Calculated properties

Task: estimate the DFT-PBEsol result for barium osmium hydride (Ba₂OsH₆) (Fm-3m).
Answer: unit cell volume (36 atoms) 503.7 Å³ and volume per atom 13.99 Å³

Q: What does DFT-r2SCAN give for Sc4Ni7Ge6 (Im-3m)?
A: The cell volume (34 atoms) is 486.9 Å³.

Task: estimate the r²SCAN+U result for cobalt titanium oxide (CoTiO₃) (R-3).
Answer: cell volume V (hexagonal axes, Z = 6) 310.5 Å³

Task: estimate the DFT-HSE06 result for Mo₆CuAl intermetallic (Pm-3).
Answer: unit cell volume 117.7 Å³ and number of formula units Z 1

Q: What does revTPSS give for bcc Nb?
A: The volume of the unit cell is 35.44 Å³ and the number of atoms in the cell is 2.

Q: What does DFT-r2SCAN give for manganese copper oxide (Mn₇CuO₈) (P4/mmm) (remark: not the ground state)?
A: The unit cell volume (Z = 1) is 171.8 Å³.

Task: estimate the DFT-r2SCAN result for Ag₂HgSiSe₂S₂ (Pmn2₁).
Answer: unit-cell volume 384.3 Å³, number of atoms in the cell 16 and volume per atom 24.02 Å³

Task: estimate the MACE-MPA-0 (machine-learned potential) result for cadmium manganese telluride (CdMn₅Te₆) (C2/m) (remark: doubtful: it relaxed to a cell whose proportions differ from the given one's by over 8%).
Answer: unit cell volume (24 atoms) 608.5 Å³